r2SCAN predicts that the (101) surface of Mg2NbPd3 (space group P4/mmm) (5.6 Å film) has a density of states within about 0.2 eV of the Fermi energy of 0.511 states/eV per atom.

r2SCAN predicts that the Ta-Rh-Ni-Zn compound TaRhNiZn (space group I-4m2) has a density of states within about 0.2 eV of the Fermi energy of 0.504 states/eV per atom and an average Fermi velocity of 1.699 10⁵ m/s.

LDA gives the Ag-Al compound AgAl5 (space group Pmmm) (remark: doubtful) a density of states within about 0.2 eV of the Fermi energy of 0.327 states/eV per atom.

LDA gives the Cu-Al compound Cu5Al4 (space group I4/mmm) (uniaxial strain ε = -2% along [100]) a density of states within about 0.2 eV of the Fermi energy of 0.324 states/eV per atom.

PBEsol gives eta-AuSn4 (space group Ccce) ((001) biaxial strain, ε = +0.8%) a density of states within about 0.2 eV of the Fermi energy of 0.450 states/eV per atom, an E_strain of 1.045 meV atom⁻¹ and a mean in-plane normal stress in the tension-positive convention of 0.749 GPa.

LDA gives the (010) facet of Zr-Cu-Sn compound ZrCuSn (space group Pnma) (t_film = 8.6 Å) a density of states within about 0.2 eV of the Fermi energy of 0.661 states/eV per atom.

rev-vdW-DF2 gives yttrium scandium nitride (YSc2N) (space group R-3m) a density of states within about 0.2 eV of the Fermi energy of 1.079 states/eV per atom and an average Fermi velocity of 1.958 10⁵ m/s.

TASK gives ordered La2Ru2Al0.5Ga0.5 (space group C2) ((100) biaxial strain, ε = -1.2%) a density of states within about 0.2 eV of the Fermi energy of 0.433 states/eV per atom.

AM05 gives the V-Fe-W compound V4FeW3 (space group Im-3m) (sheared by +3.6% between the [110] and [001] axes) a density of states within about 0.2 eV of the Fermi energy of 0.542 states/eV per atom, an E_strain of 4.458 meV atom⁻¹ and a σ_shear of 3.161 GPa.

TM predicts that hafnium nitride (Hf4N) (space group Pm-3m) has a density of states within about 0.2 eV of the Fermi energy of 0.874 states/eV per atom.

LAK predicts that yttrium vanadium boride (YVB4) (space group P6/mmm) has a density of states within about 0.2 eV of the Fermi energy of 0.211 states/eV per atom.

OFR2 gives θ-Al2Cu (uniaxial strain ε = -0.75% along [100]) a density of states within about 0.2 eV of the Fermi energy of 0.338 states/eV per atom.